Simulation summary

Y4SeS3 (space group P63/mmc)
functional: r2SCAN
ΔE_hull: 0.0 meV/atom
cohesive energy of the solid: 5.69 eV/atom
Fermi-level density of states: 0.36 per eV per atom
band-structure Sommerfeld coefficient γ_band: 6.80 mJ/(mol K²)
crystallographic density Dx: 5.04 g/cm^3

Hf8GeSi7 (space group P-1)
functional: r2SCAN, quasi-harmonic to first order, at constant pressure, with the electrons' part, if any
heat capacity at constant pressure at 300 K (r2SCAN): 363 J/(mol K)

amorphous Ti60Ca40
functional: r2SCAN
remark: a learned potential made the glass; the alloy has partly unmixed
vibrational contribution to the entropy at 300 K: 4.29 k_B per atom
zero-point energy: 29.2 meV/atom

Ba4SrIn2 (space group R-3m, no. 166)
functional: r2SCAN
ΔE_hull: 44 meV/atom
cohesive energy of the solid: 2.46 eV/atom
Fermi-level density of states: 0.94 per eV per atom
band-structure Sommerfeld coefficient γ_band: 15.47 mJ/(mol K²)
crystallographic density Dx: 4.55 g/cm^3

HfTiTe4 (space group P2/m)
functional: PBEsol+DMFT
Sommerfeld coefficient γ: 5.430 mJ/(mol K²)

Cd3In (space group Pm-3m, no. 221)
functional: r2SCAN
ΔE_hull: 27 meV/atom
cohesive energy of the solid: 1.37 eV/atom
Fermi-level density of states: 0.31 per eV per atom
band-structure Sommerfeld coefficient γ_band: 2.92 mJ/(mol K²)
crystallographic density Dx: 8.25 g/cm^3

TiZrCN (space group R3m, no. 160), uniaxial [1-100] strain of -0.8%
functional: PBEsol+DMFT
Sommerfeld coefficient γ: 3.172 mJ/(mol K²)

La3Ni7Ge4 (space group C2/m, no. 12)
functional: r2SCAN
ΔE_hull: 88 meV/atom
cohesive energy of the solid: 4.78 eV/atom
Fermi-level density of states: 0.57 per eV per atom
band-structure Sommerfeld coefficient γ_band: 18.9 mJ/(mol K²)
crystallographic density Dx: 7.90 g/cm^3

Nb6GaSn (space group Pm-3)
functional: r2SCAN
ΔE_hull: 38 meV/atom
cohesive energy of the solid: 5.80 eV/atom
Fermi-level density of states: 1.16 per eV per atom
band-structure Sommerfeld coefficient γ_band: 21.84 mJ/(mol K²)
crystallographic density Dx: 8.63 g/cm^3
formation enthalpy with spin-orbit coupling: -0.216 eV/atom

Nb2Co (space group I4/mcm)
functional: PBEsol+DMFT at 600 K with a fixed double counting
magnetic-ion PDOS normalized to the total DOS at the poorer DMFT gap edge (0 when the gap is absent or determined by a wide band): 0.00 %
electronic heat capacity coefficient by DMFT: 7.02 mJ/(mol K²)

YReCo4 (space group F-43m, no. 216)
functional: PBEsol+DMFT
Sommerfeld coefficient γ: 40.542 mJ/(mol K²)

Cu5Ag2 (space group C2/m, no. 12)
functional: r2SCAN
ΔE_hull: 91 meV/atom
cohesive energy of the solid: 3.51 eV/atom
Fermi-level density of states: 0.28 per eV per atom
band-structure Sommerfeld coefficient γ_band: 4.62 mJ/(mol K²)
crystallographic density Dx: 9.61 g/cm^3

CoNiSb (space group P4/nmm, no. 129)
functional: r2SCAN
ΔE_hull: 220 meV/atom
cohesive energy of the solid: 3.92 eV/atom
Fermi-level density of states: 1.01 per eV per atom
band-structure Sommerfeld coefficient γ_band: 7.14 mJ/(mol K²)
crystallographic density Dx: 8.67 g/cm^3
formation enthalpy with spin-orbit coupling: 0.053 eV/atom

Ag3TeBr2Cl6 (space group C2/m)
functional: r2SCAN+rVV10
ΔE_hull: 42 meV/atom
cohesive energy of the solid: 2.51 eV/atom
Fermi-level density of states: 0.54 per eV per atom
band-structure Sommerfeld coefficient γ_band: 15.4 mJ/(mol K²)
crystallographic density Dx: 4.47 g/cm^3
formation enthalpy with spin-orbit coupling: -0.596 eV/atom

Pd5Sn2 (space group Cccm, no. 66)
functional: r2SCAN
ΔE_hull: 43 meV/atom
cohesive energy of the solid: 4.33 eV/atom
Fermi-level density of states: 0.37 per eV per atom
band-structure Sommerfeld coefficient γ_band: 6.09 mJ/(mol K²)
crystallographic density Dx: 10.86 g/cm^3
formation enthalpy with spin-orbit coupling: -0.463 eV/atom

Ca7SnN6 (space group Ibam, no. 72)
functional: r2SCAN
isochoric heat capacity CV at T = 50 K: 46 J/(mol K)
isochoric heat capacity CV at T = 100 K: 137 J/(mol K)
isochoric heat capacity CV at T = 200 K: 248 J/(mol K)
isochoric heat capacity CV at T = 298 K: 293 J/(mol K)
isochoric heat capacity CV at T = 600 K: 333 J/(mol K)
isochoric heat capacity CV at T = 1000 K: 343 J/(mol K)